Computed values

compound	symmetry	case	theory	remark	top zone-centre optical mode [cm⁻¹]
trigonal HfMoN	#156	-	MACE-MPA-0 (machine-learned potential)	without LO-TO splitting	435
tetragonal BeH2	#136	-	PET-OMAD-S (machine-learned potential)	without LO-TO splitting	1705
monoclinic RhBr3	#12	-	r²SCAN+rVV10	without LO-TO splitting	258
tetragonal YC2	-	[001] axis strained uniaxially by -1%	r²SCAN	without LO-TO splitting	1698